Cu$_{2}$SCl (space group P$\bar{3}$m1); DFT-r2SCAN; density 4.33 g/cm³; energy above competing phases -9 meV/atom; cohesive energy 3.48 eV/atom; states at Fermi level 0.66 per eV per atom